Simulation summary

Calculations on mobile holes (h⁺) in trigonal CaTiTeO6 (space group P-31c) with HSE06 with spin–orbit coupling (remark: The holes are so heavy that they may hop rather than move in bands, which the calculation assumes) yield a Seebeck coefficient at 300 K and a carrier concentration of 1e+18 cm⁻³ of 810 uV/K, a Seebeck coefficient at 300 K and a carrier concentration of 1e+19 cm⁻³ of 612 uV/K, a Seebeck coefficient at 300 K and a carrier concentration of 1e+20 cm⁻³ of 414 uV/K and a Seebeck coefficient at 300 K and a carrier concentration of 1e+21 cm⁻³ of 216 uV/K.

Calculations on electrons as charge carriers in orthorhombic Sr2MgBi2 (space group Cmc21) with r²SCAN with spin–orbit coupling (remark: The undoped crystal's own electrons and holes change the coefficient by 10 μV/K or more up to 10¹⁸ per cm³ at 600 K and up to 10¹⁹ at 900 K, and the second set's often at heavier doping and lower temperature too. Those values hang on the gap, and on giving electrons and holes the same relaxation time. r2SCAN usually makes a gap too narrow. HSE06 gives these bands a gap of 0.47 eV) yield a Seebeck coefficient at 300 K and a carrier concentration of 1e+18 cm⁻³ of -392 uV/K, a Seebeck coefficient at 300 K and a carrier concentration of 1e+19 cm⁻³ of -202 uV/K and a Seebeck coefficient at 300 K and a carrier concentration of 1e+20 cm⁻³ of -61 uV/K.

Calculations on mobile holes (h⁺) in rhombohedral Li8SnO6 (space group R-3) with r²SCAN with spin–orbit coupling yield a Seebeck coefficient at 300 K and a carrier concentration of 1e+18 cm⁻³ of 778 uV/K, a Seebeck coefficient at 300 K and a carrier concentration of 1e+19 cm⁻³ of 580 uV/K, a Seebeck coefficient at 300 K and a carrier concentration of 1e+20 cm⁻³ of 382 uV/K and a Seebeck coefficient at 300 K and a carrier concentration of 1e+21 cm⁻³ of 193 uV/K.

With r²SCAN with spin–orbit coupling, we obtain for mobile holes (h⁺) in trigonal YGaI (space group P-3m1) (remark: The undoped crystal's own electrons and holes change the coefficient by 10 μV/K or more up to 10²¹ per cm³ at 300 K, up to 10²¹ at 600 K and up to 10²¹ at 900 K, and the second set's often at heavier doping and lower temperature too. Those values, of which some even have their sign reversed, hang on the overlap, and on giving electrons and holes the same relaxation time. r2SCAN can close a real gap. HSE06 gives these bands no gap) a Seebeck coefficient at 300 K and a carrier concentration of 1e+18 cm⁻³ of -45 uV/K, a Seebeck coefficient at 300 K and a carrier concentration of 1e+19 cm⁻³ of -45 uV/K and a Seebeck coefficient at 300 K and a carrier concentration of 1e+20 cm⁻³ of -47 uV/K.

Calculations on mobile holes (h⁺) in tetragonal LiCa2C3H (space group P4/mbm) with HSE06 with spin–orbit coupling yield a Seebeck coefficient at 300 K and a carrier concentration of 1e+18 cm⁻³ of 387 uV/K, a Seebeck coefficient at 300 K and a carrier concentration of 1e+19 cm⁻³ of 198 uV/K and a Seebeck coefficient at 300 K and a carrier concentration of 1e+20 cm⁻³ of 63 uV/K.

Calculations on mobile holes (h⁺) in monoclinic Rb2GeS3 (space group C2/m) with HSE06 with spin–orbit coupling yield a Seebeck coefficient at 300 K and a carrier concentration of 1e+18 cm⁻³ of 648 uV/K, a Seebeck coefficient at 300 K and a carrier concentration of 1e+19 cm⁻³ of 450 uV/K, a Seebeck coefficient at 300 K and a carrier concentration of 1e+20 cm⁻³ of 261 uV/K and a Seebeck coefficient at 300 K and a carrier concentration of 1e+21 cm⁻³ of 105 uV/K.

Calculations on electrons as charge carriers in tetragonal CdSiP2 (space group I-42d) with r²SCAN with spin–orbit coupling yield a Seebeck coefficient at 300 K and a carrier concentration of 1e+18 cm⁻³ of -367 uV/K, a Seebeck coefficient at 300 K and a carrier concentration of 1e+19 cm⁻³ of -181 uV/K, a Seebeck coefficient at 300 K and a carrier concentration of 1e+20 cm⁻³ of -63 uV/K and a Seebeck coefficient at 300 K and a carrier concentration of 1e+21 cm⁻³ of -32 uV/K.

Calculations on electrons as charge carriers in trigonal Ca3TeSe2 (space group P-3m1) with HSE06 with spin–orbit coupling yield a Seebeck coefficient at 300 K and a carrier concentration of 1e+18 cm⁻³ of -485 uV/K, a Seebeck coefficient at 300 K and a carrier concentration of 1e+19 cm⁻³ of -290 uV/K, a Seebeck coefficient at 300 K and a carrier concentration of 1e+20 cm⁻³ of -116 uV/K and a Seebeck coefficient at 300 K and a carrier concentration of 1e+21 cm⁻³ of -31 uV/K.

Calculations on mobile holes (h⁺) in stannite-type Cu2CdGeTe4 with HSE06 with spin–orbit coupling yield a Seebeck coefficient at 300 K and a carrier concentration of 1e+18 cm⁻³ of 425 uV/K, a Seebeck coefficient at 300 K and a carrier concentration of 1e+19 cm⁻³ of 234 uV/K, a Seebeck coefficient at 300 K and a carrier concentration of 1e+20 cm⁻³ of 84 uV/K and a Seebeck coefficient at 300 K and a carrier concentration of 1e+21 cm⁻³ of 28 uV/K.

With r²SCAN with spin–orbit coupling, we obtain for electrons as charge carriers in alpha-PbO2-type SnO2 (space group Pbcn) a Seebeck coefficient at 300 K and a carrier concentration of 1e+18 cm⁻³ of -294 uV/K, a Seebeck coefficient at 300 K and a carrier concentration of 1e+19 cm⁻³ of -121 uV/K and a Seebeck coefficient at 300 K and a carrier concentration of 1e+20 cm⁻³ of -31 uV/K.

With r²SCAN with spin–orbit coupling, we obtain for holes in Na2PtO3 (space group Fddd) a Seebeck coefficient at 300 K and a carrier concentration of 1e+18 cm⁻³ of 705 uV/K, a Seebeck coefficient at 300 K and a carrier concentration of 1e+19 cm⁻³ of 507 uV/K, a Seebeck coefficient at 300 K and a carrier concentration of 1e+20 cm⁻³ of 311 uV/K and a Seebeck coefficient at 300 K and a carrier concentration of 1e+21 cm⁻³ of 132 uV/K.

Calculations on mobile holes (h⁺) in orthorhombic Ba2MgP2 (space group Ibam) with r²SCAN with spin–orbit coupling (remark: The undoped crystal's own electrons and holes change the coefficient by 10 μV/K or more up to 10¹⁸ per cm³ at 900 K, and the second set's often at heavier doping and lower temperature too. Those values hang on the gap, and on giving electrons and holes the same relaxation time. r2SCAN usually makes a gap too narrow. HSE06 gives these bands a gap of 1.27 eV) yield a Seebeck coefficient at 300 K and a carrier concentration of 1e+18 cm⁻³ of 414 uV/K, a Seebeck coefficient at 300 K and a carrier concentration of 1e+19 cm⁻³ of 228 uV/K, a Seebeck coefficient at 300 K and a carrier concentration of 1e+20 cm⁻³ of 121 uV/K and a Seebeck coefficient at 300 K and a carrier concentration of 1e+21 cm⁻³ of 61 uV/K.

With r²SCAN with spin–orbit coupling, we obtain for mobile holes (h⁺) in tetragonal HfGeO4 (space group I41/a) a Seebeck coefficient at 300 K and a carrier concentration of 1e+18 cm⁻³ of 771 uV/K, a Seebeck coefficient at 300 K and a carrier concentration of 1e+19 cm⁻³ of 573 uV/K, a Seebeck coefficient at 300 K and a carrier concentration of 1e+20 cm⁻³ of 376 uV/K and a Seebeck coefficient at 300 K and a carrier concentration of 1e+21 cm⁻³ of 186 uV/K.

Calculations on mobile holes (h⁺) in triclinic Al11O15N (space group P1) with HSE06 with spin–orbit coupling yield a Seebeck coefficient at 300 K and a carrier concentration of 1e+18 cm⁻³ of 697 uV/K, a Seebeck coefficient at 300 K and a carrier concentration of 1e+19 cm⁻³ of 499 uV/K, a Seebeck coefficient at 300 K and a carrier concentration of 1e+20 cm⁻³ of 300 uV/K and a Seebeck coefficient at 300 K and a carrier concentration of 1e+21 cm⁻³ of 106 uV/K.

With r²SCAN with spin–orbit coupling, we obtain for mobile holes (h⁺) in monoclinic K2TeS3 (space group P21/c) (remark: The holes are so heavy that they may hop rather than move in bands, which the calculation assumes) a Seebeck coefficient at 300 K and a carrier concentration of 1e+18 cm⁻³ of 747 uV/K, a Seebeck coefficient at 300 K and a carrier concentration of 1e+19 cm⁻³ of 549 uV/K, a Seebeck coefficient at 300 K and a carrier concentration of 1e+20 cm⁻³ of 350 uV/K and a Seebeck coefficient at 300 K and a carrier concentration of 1e+21 cm⁻³ of 146 uV/K.

With HSE06 with spin–orbit coupling, we obtain for electrons in CaCdSn (space group P-62m) a Seebeck coefficient at 300 K and a carrier concentration of 1e+18 cm⁻³ of -78 uV/K, a Seebeck coefficient at 300 K and a carrier concentration of 1e+19 cm⁻³ of -78 uV/K, a Seebeck coefficient at 300 K and a carrier concentration of 1e+20 cm⁻³ of -76 uV/K and a Seebeck coefficient at 300 K and a carrier concentration of 1e+21 cm⁻³ of -31 uV/K.